With PBEsol, we obtain for MgPd3Ni2 (P-3m1) (remark: another spin order may be lower) a total spin moment per formula unit of 1.30 μB.
With HSE06, we obtain for HfTi2CrC4 (C2/m) (remark: another spin order may be lower) a total spin moment per formula unit of 2.04 μB.
With r2SCAN, we obtain for Be2As2Te (P2221) a total spin moment per formula unit of 0.00 μB.
Calculations on MgMoNi2C (P4/mmm) with PBEsol (remark: another spin order may be lower) yield a total spin moment per formula unit of 1.30 μB.
Calculations on Ca2WO5 (P21/c) with r2SCAN yield a total spin moment per formula unit of 0.00 μB.
Calculations on V2Ti2O7 (P-1) with HSE06 (remark: other calculations of this phase find no net moment) yield a total spin moment per formula unit of 4.00 μB.
With PBEsol, we obtain for Fe3RuPt8 (C2/m) (remark: not the ground state) a total spin moment per formula unit of 10.86 μB.
Calculations on GaAsO3 (R-3) with r2SCAN+rVV10 yield a total spin moment per formula unit of 0.00 μB.
With r2SCAN, we obtain for Dy2O3 (P6322) (remark: 4f moments left out) a total spin moment per formula unit of 0.00 μB.
Calculations on ZnCoAl4O8 (F-43m) with r2SCAN (remark: other calculations of this phase find no net moment) yield a total spin moment per formula unit of 3.00 μB.
With r2SCAN+U, we obtain for Cu4VCl7 (F-43m) a total spin moment per formula unit of 2.00 μB.
Calculations on MnFe3Pd2Ni2 (P4mm) with PBEsol (remark: another spin order may be lower) yield a total spin moment per formula unit of 14.29 μB.
With r2SCAN+rVV10, we obtain for BaZn2P2 (P-3m1) a total spin moment per formula unit of 0.00 μB.
Calculations on Cs3InSn4 (Cmc21) with r2SCAN yield a total spin moment per formula unit of 0.00 μB.
Calculations on MnGaAl3 (Imma) with r2SCAN yield a total spin moment per formula unit of 0.00 μB.
With WC, we obtain for GdAl2 (P6/mmm) (remark: other calculations of this phase find no net moment) a total spin moment per formula unit of 7.10 μB.